When monoclinic ZrTeSe2 (P21/c, monoclinic) is calculated with r²SCAN+rVV10, the cell volume (Z = 4) is 424.5 Å³.
When monoclinic ScGaAl2N4 (Cm, monoclinic) is calculated with MACE-MPA-0 (machine-learned potential), the volume of the conventional unit cell is 189.5 Å³, the number of formula units Z is 2 and the volume per atom is 11.84 Å³.
We ran rev-vdW-DF2 on tetragonal Fe2PCl (P4mm, tetragonal) (remark: doubtful) and found that its volume of the conventional unit cell is 64.47 Å³ and its number of atoms in the cell is 4.
We ran DFT (PBEsol) on rhombohedral ordered GeS0.6Te0.4 (R-3m, rhombohedral) and found that its cell volume (hexagonal axes, 30 atoms) is 646.6 Å³ and its volume per atom is 21.55 Å³.
We ran DFT (PBE) on rhombohedral ordered AlP0.4As0.6 (R3m, rhombohedral) and found that its unit-cell volume (hexagonal axes) is 672.4 Å³ and its number of atoms in the cell is 30.
We ran SevenNet-0+D3(BJ) (machine-learned potential) on α-nitrogen (N) and found that its unit cell volume is 178.1 Å³ and its number of atoms in the cell is 8.
We ran DFT (PBEsol) on NaLiZrMoO6 (R3) and found that its conventional cell volume (hexagonal axes, Z = 3) is 342.5 Å³.
We ran r²SCAN+rVV10 on trigonal Ba2OClF (P3m1, trigonal) and found that its unit cell volume is 123.2 Å³ and its number of atoms in the cell is 5.